First-principles data

LDA run on GaO (Imm2) finished: unit-cell volume (Z = 4) = 119.6 Å³
PBE run on Zn2SO (P-4m2) finished: cell volume V = 63.73 Å³, number of atoms in the cell = 4
r2SCAN run on AgMn3As (P-4m2) finished: conventional cell volume (5 atoms) = 104.8 Å³
HSE06 run on Cd2Si2BiAs3 (C2) finished: unit cell volume = 416.8 Å³, number of atoms in the cell = 16
PBEsol run on InBiTeSe (R3m) finished: cell volume V (hexagonal axes, 12 atoms) = 356.4 Å³
r2SCAN run on PbCd2O4 (Pbam) finished: conventional cell volume = 187.7 Å³, number of atoms in the cell = 14
PBEsol run on orthorhombic PtSi finished: conventional cell volume = 119.1 Å³, number of atoms in the cell = 8
r2SCAN run on In4Au3PtSr2 (P-4m2) finished: unit cell volume (10 atoms) = 246.8 Å³
SevenNet-0 (machine-learned potential) run on YInO2 (P63/mmc) (remark: doubtful: it relaxed to a cell whose proportions differ from the given one's by over 8%) finished: unit cell volume (8 atoms) = 137.2 Å³
MACE-MPA-0 (machine-learned potential) run on Ag (Fm-3m) finished: unit-cell volume (4 atoms) = 72.07 Å³, volume per atom = 18.02 Å³
r2SCAN run on W3Ti2N5 (Amm2) finished: cell volume = 198.2 Å³, number of atoms in the cell = 20
PBE run on LiLaSn2O6 (I-42m) finished: unit cell volume = 261.4 Å³, number of formula units Z = 2
LDA run on Pb2SeO4F2 (C2/c) finished: conventional cell volume (Z = 4) = 515.0 Å³
r2SCAN+rVV10 run on Pt3Se2Br2 (Immm) finished: conventional cell volume = 329.4 Å³, number of formula units Z = 2
r2SCAN run on MnReTa2 (Fm-3m) finished: conventional cell volume (Z = 4) = 244.5 Å³
PBEsol run on AlLaO3 (I4/mcm) finished: cell volume (Z = 4) = 216.4 Å³